First-principles data

MACE-MPA-0 (machine-learned potential) run on WMoRhAg (space group Pmmm) finished: cell volume V (Z = 1) = 62.23 Å³
DFT-r2SCAN run on V2SnC MAX phase finished: cell volume V (Z = 2) = 108.2 Å³
DFT-r2SCAN run on Li2Ca4O5 (space group #164) finished: cell volume V = 269.7 Å³, number of atoms in the cell = 22
DFT-PBEsol run on Pb4CdSeS2Te2 (space group C2/m) finished: cell volume V = 1112 Å³, number of atoms in the cell = 40
MS2 run on MnNb (space group #221) finished: cell volume V (2 atoms) = 28.37 Å³
r²SCAN+D3(BJ) run on Sc7BiO4S8 (space group I4mm) finished: cell volume V (40 atoms) = 702.9 Å³, volume per atom = 17.57 Å³
rev-vdW-DF2 run on HfBeC (space group P63/mmc) finished: cell volume V (6 atoms) = 59.82 Å³
PET-OMat-S (machine-learned potential) run on La4HfAs5 (space group #79) finished: cell volume V (20 atoms) = 548.5 Å³, volume per atom = 27.42 Å³